DFT results

ZrSiTe (P4/nmm) was studied in r²SCAN+rVV10, where its cell volume V (Z = 2) equals 134.5 Å³.
tetragonal VAgO3 (I-4, no. 82) was studied in PBE, where its cell volume V (40 atoms) equals 895.2 Å³.